{"compound": "Pt2NiS4", "space_group": "#227", "method": "r2SCAN + SOC", "valence-band split-off energy [eV]": 0.008, "valence-band spin splitting Δ_v [meV]": 0.00, "valence-band spin-splitting strength α_v [eV Å]": 0.00, "conduction band spin-splitting energy [meV]": 0.00, "conduction-band spin-splitting coefficient α [eV Å]": 0.00}
{"compound": "ordered AgI0.25Cl0.75", "space_group": "#121", "method": "r2SCAN + SOC", "valence-band split-off energy [eV]": 0.086, "valence-band spin splitting Δ_v [meV]": 0.00, "valence-band spin-splitting strength α_v [eV Å]": 0.10, "conduction band spin-splitting energy [meV]": 0.00}